Calculated properties

Q: What does MACE-MPA-0 (machine-learned potential) give for ZrAl2O5 (Cmcm)?
A: The V/N is 12 A^3/atom.